{"compound": "tetragonal Nb-In compound Nb3In", "space_group": "P4/mmm, no. 123", "method": "r2SCAN meta-GGA", "volume of the unit cell [Å³]": 75.39, "number of formula units Z": 1}
{"compound": "trigonal mercury zinc sulfide (HgZnS2)", "space_group": "P3m1, no. 156", "method": "DFT-LDA", "unit-cell volume [Å³]": 431.7, "number of formula units Z": 5}
{"compound": "rhombohedral strontium hafnium fluoride (SrHfF6)", "space_group": "R-3, no. 148", "method": "r2SCAN meta-GGA", "unit cell volume (hexagonal axes) [Å³]": 518.2, "number of formula units Z": 3}
{"compound": "Ta4AgSe2", "space_group": "I4/mmm", "method": "r2SCAN meta-GGA", "unit cell volume [Å³]": 257.2, "number of atoms in the cell": 14}
{"compound": "C17H12BrN3O6", "space_group": "P-1", "method": "r2SCAN+rVV10", "conventional cell volume [Å³]": 793.3, "number of formula units Z": 2}
{"compound": "M'-fergusonite erbium tantalate", "method": "r2SCAN meta-GGA", "unit-cell volume (Z = 2) [Å³]": 143.5, "volume per atom [Å³]": 11.96}
{"compound": "tetragonal AgHgPS4", "space_group": "I-4, no. 82", "method": "r2SCAN+rVV10", "volume of the conventional unit cell [Å³]": 333.7, "number of formula units Z": 2}
{"compound": "monoclinic Sr-Zn-Al compound Sr2ZnAl3", "space_group": "Cm, no. 8", "method": "PET-OMat-S (machine-learned potential)", "cell volume V [Å³]": 298.1, "number of formula units Z": 2}
{"compound": "monoclinic lithium nickel iron oxide (Li5Ni2Fe2O10)", "space_group": "C2, no. 5", "method": "r2SCAN+U", "conventional cell volume [Å³]": 329.5, "number of atoms in the cell": 38}
{"compound": "tetragonal magnesium zinc oxide (MgZnO2)", "space_group": "P-4m2, no. 115", "method": "r2SCAN meta-GGA", "unit-cell volume [Å³]": 47.20, "number of formula units Z": 1}
{"compound": "tetragonal GeMgNa2S4", "space_group": "I-42m, no. 121", "method": "r2SCAN meta-GGA", "volume of the conventional unit cell [Å³]": 330.6, "number of atoms in the cell": 16}
{"compound": "Bi2MgO6", "space_group": "P-31m", "method": "r2SCAN meta-GGA", "unit cell volume (Z = 1) [Å³]": 115.9, "volume per atom [Å³]": 12.88}
{"compound": "Ba3CaNb2O9", "space_group": "P-3m1", "method": "r2SCAN meta-GGA", "conventional cell volume (15 atoms) [Å³]": 221.2, "volume per atom [Å³]": 14.75}
{"compound": "orthorhombic Al4P3Sb", "space_group": "Amm2, no. 38", "method": "GFN1-xTB (tight binding)", "volume of the unit cell (16 atoms) [Å³]": 353.2, "volume per atom [Å³]": 22.07}
{"compound": "rhombohedral Ge3Si4", "space_group": "R3m, no. 160", "method": "DFT (PBEsol)", "unit cell volume (hexagonal axes) [Å³]": 886.6, "number of atoms in the cell": 42}
{"compound": "monoclinic lead tin zinc sulfide (Pb2SnZnS4)", "space_group": "Pm, no. 6", "method": "r2SCAN meta-GGA", "cell volume V (8 atoms) [Å³]": 225.2}
{"compound": "monoclinic nickel palladium silver oxide (NiPdAg2O4)", "space_group": "P2/m, no. 10", "method": "Hartree-Fock", "cell volume [Å³]": 104.5, "number of formula units Z": 1}
{"compound": "tetragonal Ca-Zr-Bi compound CaZrBi", "space_group": "P4/nmm, no. 129", "method": "r2SCAN+rVV10", "unit cell volume (6 atoms) [Å³]": 165.2}
{"compound": "trigonal barium copper selenide (BaCu2Se2)", "space_group": "P-3m1, no. 164", "method": "r2SCAN meta-GGA", "conventional cell volume (Z = 1) [Å³]": 113.6}
{"compound": "TiCrN", "space_group": "P4/nmm", "method": "SCAN+rVV10", "volume of the conventional unit cell [Å³]": 61.12, "number of formula units Z": 2}
{"compound": "LaI2", "space_group": "I4/mmm", "method": "DFT (PBE)", "volume of the conventional unit cell (6 atoms) [Å³]": 249.0}
{"compound": "tetragonal scandium titanium nitride (Sc4TiN5)", "space_group": "I4/mmm, no. 139", "method": "r2SCAN+rVV10", "cell volume (20 atoms) [Å³]": 217.6, "volume per atom [Å³]": 10.88}
{"compound": "monoclinic NaO6SbW", "space_group": "Pc, no. 7", "method": "r2SCAN meta-GGA", "cell volume V [Å³]": 219.1, "number of atoms in the cell": 18, "volume per atom [Å³]": 12.17}
{"compound": "tetragonal lanthanum silver titanium oxide (LaAgTi2O6)", "space_group": "P4/mmm, no. 123", "method": "DFT (PBEsol)", "unit-cell volume [Å³]": 115.6, "number of formula units Z": 1}
{"compound": "orthorhombic BaGa2Se2Te2", "space_group": "Cccm, no. 66", "method": "r2SCAN+rVV10", "unit cell volume (28 atoms) [Å³]": 901.9, "volume per atom [Å³]": 32.21}
{"compound": "MoSi2-type Ti2Pd", "space_group": "I4/mmm", "method": "PET-OMat-S (machine-learned potential)", "volume of the conventional unit cell (6 atoms) [Å³]": 96.93}
{"compound": "A15 SbTi3", "method": "DFT (PBEsol)", "conventional cell volume [Å³]": 136.7, "number of atoms in the cell": 8, "volume per atom [Å³]": 17.08}
{"compound": "cubic Sc-Ni compound ScNi", "space_group": "Pm-3m, no. 221", "method": "r2SCAN meta-GGA", "cell volume V (2 atoms) [Å³]": 31.14, "volume per atom [Å³]": 15.57}
{"compound": "orthorhombic yttrium gallium indium nitride (Y2GaInN4)", "space_group": "Cmmm, no. 65", "method": "PET-OMAD-S (machine-learned potential)", "volume of the conventional unit cell [Å³]": 210.6, "number of formula units Z": 2, "volume per atom [Å³]": 13.16}
{"compound": "orthorhombic Zr-Cr-Ir-Pt compound Zr6Cr3Ir2Pt", "space_group": "Cmmm, no. 65", "method": "DFT (PBEsol)", "remark": "doubtful: it relaxed to a cell whose proportions differ from the given one's by over 8%", "unit cell volume [Å³]": 407.3, "number of atoms in the cell": 24}
{"compound": "spinel iron chromite", "method": "AM05", "cell volume [Å³]": 563.9, "number of atoms in the cell": 56, "volume per atom [Å³]": 10.07}
{"compound": "rhombohedral calcium copper silicide (Ca2Cu3Si)", "space_group": "R-3m, no. 166", "method": "HISS", "unit cell volume (hexagonal axes) [Å³]": 319.3, "number of formula units Z": 3}